compound, symmetry, functional, remark, Pugh's ductility index (B/G), vl [km s⁻¹], sound velocity vT (shear mode) [km s⁻¹], average acoustic velocity [km s⁻¹], Debye temperature [K], lower limit of lattice thermal conductivity [W m⁻¹ K⁻¹], experiment
PrCo2P2, I4/mmm, r2SCAN, "metallic, and in good metals electrons carry most of the heat", 1.69, 5.38, 3.09, 3.43, 411, 1.0, -
VAlZnO4, Imma, r2SCAN+U, -, 2.26, 8.01, 4.22, 4.72, 651, 2.0, -
ZnH6S4O16, P21/c, r2SCAN+rVV10, -, 1.60, 4.14, 2.42, 2.68, 364, 1.0, -
BaMg2(BO3)2, P-1, r2SCAN, -, 3.07, 5.50, 2.62, 2.95, 367, 1.0, -
V4ZnCu3O14, P1, r2SCAN, -, 2.38, 5.39, 2.80, 3.13, 393, 1.1, -
BaSrPt2Sn4, Amm2, r2SCAN, "metallic, and in good metals electrons carry most of the heat", 2.60, 3.25, 1.64, 1.84, 183, 0.41, -
VTiCrTe4, Cm, r2SCAN, -, 1.88, 3.75, 2.09, 2.33, 236, 0.51, -
InAg2BaGe, Imm2, r2SCAN, "metallic, and in good metals electrons carry most of the heat", 2.24, 3.45, 1.83, 2.04, 208, 0.46, -
C3H5NO3, P21/c, r2SCAN+rVV10, -, 1.79, 4.60, 2.60, 2.89, 423, 1.3, -
Sr2ZnSe3O9, P-1, r2SCAN, -, 2.09, 4.12, 2.22, 2.48, 299, 0.78, -
V8BaO16, P-1, r2SCAN+U, -, 2.73, 6.83, 3.39, 3.80, 500, 1.5, -
CrNb3Se6, P1, r2SCAN, -, 1.44, 4.37, 2.62, 2.90, 313, 0.70, -
Al8Pd3Y3, C2/m, r2SCAN, "metallic, and in good metals electrons carry most of the heat", 1.95, 5.79, 3.20, 3.56, 402, 0.97, -
TmMoO4F, P21/c, r2SCAN, -, 2.23, 5.09, 2.70, 3.02, 378, 1.0, -
Al4GaCu3Ca2, P-4m2, r2SCAN, "metallic, and in good metals electrons carry most of the heat", 2.53, 5.31, 2.70, 3.03, 343, 0.86, -
AgPd2Ca, P4/mmm, r2SCAN, "metallic, and in good metals electrons carry most of the heat", 2.35, 4.25, 2.21, 2.48, 283, 0.71, -
Ca2ZnAl2, C2/m, r2SCAN, "metallic, and in good metals electrons carry most of the heat", 1.64, 5.51, 3.19, 3.55, 365, 0.79, -
RuCaO3, R-3, r2SCAN, -, 2.76, 6.58, 3.25, 3.65, 469, 1.4, "RuCaO3 (Pnma): Debye temperature = 370 K (calorimetric, from low-temperature T^3 term, 3 to 10 K)"
C4H2N5O6Rb, Pc, r2SCAN+rVV10, -, 2.25, 3.91, 2.07, 2.31, 303, 0.87, -
FeMn3Y2Si4, P-4m2, r2SCAN, "metallic, and in good metals electrons carry most of the heat", 1.43, 6.00, 3.61, 4.00, 469, 1.1, -
AgPdC2O6, P-1, r2SCAN, -, 3.14, 4.92, 2.33, 2.62, 348, 1.1, -
MgBa2, P4/mmm, r2SCAN, "metallic, and in good metals electrons carry most of the heat", 1.49, 2.60, 1.55, 1.71, 138, 0.23, -
GaTh2, I4/mcm, r2SCAN, "metallic, and in good metals electrons carry most of the heat", 2.23, 3.31, 1.75, 1.96, 193, 0.41, -
TbGa, Cmcm, r2SCAN, "metallic, and in good metals electrons carry most of the heat", 1.56, 4.10, 2.41, 2.68, 276, 0.60, -